Simulation summary

| Compound | Space group | observed | Theory | Result |
|---|---|---|---|---|
| SrPd3Ag2 | P6/mmm | - | DFT-r2SCAN | electron phonon coupling lambda 0.23; three lowest branches share of lambda 44 %; superconducting temperature 0.00 K; superconducting temperature anisotropic 0.00 K; Sommerfeld coefficient with phonon enhancement 5.8 mJ/(K² mol of formula units); states of both spins at Fermi level 0.34 per eV per atom |
| C15 SrAl₂ | - | - | DFT-r2SCAN | electron phonon coupling lambda 0.44; three lowest branches share of lambda 14 %; superconducting temperature 0.71 K; superconducting temperature anisotropic 0.71 K; superconducting temperature by McMillan's formula 0.81 K; superconducting temperature by Allen and Dynes formula 0.82 K |
| HfTi₂N₃ | Immm | - | DFT-r2SCAN | electron phonon coupling lambda 0.81; three lowest branches share of lambda 30 %; superconducting temperature 11 K; superconducting temperature anisotropic 11 K; superconducting temperature by McMillan's formula 12 K; superconducting temperature by Allen and Dynes formula 12 K |
| Ni2SbTe2 | P63/mmc | - | DFT-r2SCAN | electron phonon coupling lambda 0.32; three lowest branches share of lambda 23 %; superconducting temperature 0.00 K; superconducting temperature anisotropic 0.00 K; Sommerfeld coefficient with phonon enhancement 6.8 mJ/(K² mol of formula units); states of both spins at Fermi level 0.44 per eV per atom |
| HfZr₄C₅ | I4/mmm | - | DFT-r2SCAN | electron phonon coupling lambda 0.20; three lowest branches share of lambda 10 %; superconducting temperature 0.00 K; superconducting temperature anisotropic 0.00 K; Sommerfeld coefficient with phonon enhancement 3.6 mJ/(K² mol of formula units); states of both spins at Fermi level 0.13 per eV per atom |
| Y₃Rh₂PdSn₃ | P-62m | - | PBEsol+SOC | electron phonon coupling lambda 0.30; three lowest branches share of lambda 30 %; superconducting temperature 0.00 K; superconducting temperature anisotropic 0.00 K; Sommerfeld coefficient with phonon enhancement 12 mJ/(K² mol of formula units); states of both spins at Fermi level 0.42 per eV per atom |
| ScNbB₄ | Immm | - | DFT-r2SCAN | electron phonon coupling lambda 0.17; three lowest branches share of lambda 40 %; superconducting temperature 0.00 K; superconducting temperature anisotropic 0.00 K; Sommerfeld coefficient with phonon enhancement 2.2 mJ/(K² mol of formula units); states of both spins at Fermi level 0.13 per eV per atom |
| Pd₅B₂ | C2/c | - | DFT-r2SCAN | electron phonon coupling lambda 0.31; three lowest branches share of lambda 19 %; superconducting temperature 0.00 K; superconducting temperature anisotropic 0.00 K; Sommerfeld coefficient with phonon enhancement 6.4 mJ/(K² mol of formula units); states of both spins at Fermi level 0.30 per eV per atom |
| Sc₄Bi₃Te | Cmmm | - | DFT-r2SCAN | electron phonon coupling lambda 0.18; three lowest branches share of lambda 10 %; superconducting temperature 0.00 K; superconducting temperature anisotropic 0.00 K; Sommerfeld coefficient with phonon enhancement 7.3 mJ/(K² mol of formula units); states of both spins at Fermi level 0.33 per eV per atom |
| YNiGa | Pnma | - | DFT-r2SCAN | electron phonon coupling lambda 0.51; three lowest branches share of lambda 32 %; superconducting temperature 0.92 K; superconducting temperature anisotropic 0.97 K; superconducting temperature by McMillan's formula 1.1 K; superconducting temperature by Allen and Dynes formula 1.1 K |
| Heusler TbPd₂Sn | - | - | DFT-r2SCAN | electron phonon coupling lambda 2.08; three lowest branches share of lambda 86 %; superconducting temperature without 4f moments 6.3 K; superconducting temperature anisotropic without 4f moments 6.4 K; superconducting temperature by McMillan's formula without 4f moments 5.4 K; superconducting temperature by Allen and Dynes formula without 4f moments 6.5 K |
| Li₂In | Cmcm | - | DFT-r2SCAN | electron phonon coupling lambda 0.39; three lowest branches share of lambda 42 %; superconducting temperature 0.19 K; superconducting temperature anisotropic 0.20 K; superconducting temperature by McMillan's formula 0.25 K; superconducting temperature by Allen and Dynes formula 0.25 K |
| ThRhSi3 | I4mm | superconducting temperature = 1.76 K (tI10) | PBEsol+SOC | electron phonon coupling lambda 0.37; three lowest branches share of lambda 24 %; superconducting temperature 0.17 K; superconducting temperature anisotropic 0.18 K; superconducting temperature by McMillan's formula 0.21 K; superconducting temperature by Allen and Dynes formula 0.21 K |